Simulation summary

CsLi2I3 (cesium lithium iodide) (P-4m2) by HSE → calculated bandgap 5.15 eV
lanthanum oxysulfide (P6_3/mmc), T/K = 600 by r²SCAN → third-order anharmonic force in classically sampled thermal configurations as a percent of the harmonic force 21, percentage contribution of four-phonon processes to the scattering of heat-carrying phonons 7, Wigner coherence term as a percentage of total κL 5